compound	space group	system	method	remark	result	experiment
tetragonal RbEuBi	#129	-	r2SCAN+rVV10	-	V<sub>zz</sub> at the Rb nucleus -0.104 ×10²¹ V/m²; Rb-site field-gradient asymmetry parameter 0.00; abs(C<sub>Q</sub>) for Rb 0.335 MHz; highest-frequency Rb NQR line 0.168 MHz; V<sub>zz</sub> at the Eu nucleus 4.10 ×10²¹ V/m²; Eu-site field-gradient asymmetry parameter 0.00	-
SrRuP	P4/nmm	-	r2SCAN+rVV10	-	ρλ figure of merit along the worst transport axis 39.6 ×10⁻¹⁶ Ω m²	-
monoclinic CaAc<sub>2</sub>CoO<sub>6</sub>	#14	-	r2SCAN+U shifted to the HSE06 gap	-	refractive index n (λ → ∞) 2.23; electronic contribution to the dielectric constant 4.98; index of refraction at 589 nm 2.33; optical birefringence (λ → ∞) 0.025; Δn at 589 nm 0.033; reciprocal dispersive power 14	-
orthorhombic SrMoO<sub>4</sub>	#63	-	r2SCAN shifted to the HSE06 gap	-	refractive index n (λ → ∞) 1.88; electronic contribution to the dielectric constant 3.53; index of refraction at 589 nm 1.92; optical birefringence (λ → ∞) 0.078; Δn at 589 nm 0.084; reciprocal dispersive power 33	SrMoO4 (I41/a): refractive index 1.91 (at 589 nm)
trigonal BaSb<sub>2</sub>O<sub>6</sub>	#162	-	r²SCAN	-	E<sub>hull</sub> 0.0 meV/atom; energy of cohesion 4.76 eV atom⁻¹; mass per unit volume 5.56 g/cm³; heat of formation with spin-orbit effects included -2.067 eV atom⁻¹	-
rhombohedral InBAs<sub>2</sub>	#160	-	BEEF-vdW	-	calculated bandgap energy 0.0 eV	-
1L-GaSe on a copper (110) electrode	-	-	r2SCAN+rVV10	-	unrelaxed work of separation W<sub>sep</sub> 0.716 J/m^2; out-of-plane spacing between the 2D layer and the electrode 2.32 Å; work function Φ of the contact 4.48 eV; shift of the vacuum level caused by the 2D overlayer -0.463 eV	-
triclinic C<sub>3</sub>H<sub>4</sub>N<sub>4</sub>	#2	-	r2SCAN+rVV10	-	m*<sub>h</sub> (17° off [11−1]) 0.98 m_0; m*<sub>h</sub> (23° off [1−10]) 2.0 m_0; m*<sub>h</sub> (8° off [101]) 13 m_0	-
RbGeCl3	P21/m	-	r2SCAN+rVV10	has imaginary modes; without LO-TO splitting	highest-frequency Γ mode without LO–TO splitting 327 cm-1	-
trigonal Al<sub>4</sub>Cr<sub>2</sub>O<sub>9</sub>	#165	evaluated at temperature T = 600 K	r2SCAN+U	-	lattice thermal conductivity κ<sub>L</sub> 12 W/(m K); lattice thermal conductivity κ<sub>pure</sub> of isotopically pure material 12 W/(m K); lattice thermal conductivity at a grain size of 100 nm 8.4 W/(m K); lattice thermal diffusivity 2.9 mm²/s; C<sub>V</sub> 4.14 MJ/(m³ K); specific-heat-weighted anharmonic phonon linewidth in percent of frequency 1.6	-
hexagonal Ru<sub>5</sub>Ni	#187	-	PET-OMat-S (machine-learned potential)	-	lowest zone-centre optic mode frequency (negative when imaginary) 81.93 cm-1	-
TiV3Cr8	P-4m2	-	PET-OMat-S (machine-learned potential)	-	formation energy per atom 0.0 eV atom⁻¹	-
trigonal ScAlTeO<sub>6</sub>	#163	iron substituting for scandium (Fe<sub>Sc</sub>), at the allowed chemical potentials that minimize its formation energy	r2SCAN with HSE06 band edges	-	ΔE<sub>f</sub>(q = +3) with the Fermi energy at the VBM 0.34 eV; ΔE<sub>f</sub>(q = +2) with the Fermi energy at the VBM -0.49 eV; ΔE<sub>f</sub>(q = 0) with the Fermi energy at the VBM 0.74 eV; ΔE<sub>f</sub>(q = -1) with the Fermi energy at the VBM 4.16 eV; ΔE<sub>f</sub>(q = -3) with the Fermi energy at the VBM 13.10 eV	-
Cs2OsO3	P63/mmc	-	r2SCAN+rVV10 shifted to the HSE06 gap	-	refractive index perpendicular to the c axis at 589 nm 1.83; refractive index for 589 nm light polarised parallel to the c-axis 1.77	-
monoclinic Ba<sub>2</sub>AuSn	#11	-	r²SCAN	-	Ba 5p orbital occupancy per atom 6.0; occupied Ba 5p band center relative to the Fermi level -14.15 eV; Au 5d orbital occupancy per atom 9.8; occupied Au 5d band center relative to the Fermi level -4.36 eV; Sn 5s orbital occupancy per atom 1.7; occupied Sn 5s band center relative to the Fermi level -6.88 eV	-
monoclinic La<sub>2</sub>Pd<sub>2</sub>Ge	#15	-	r²SCAN	-	B<sub>0</sub> 88 GPa	-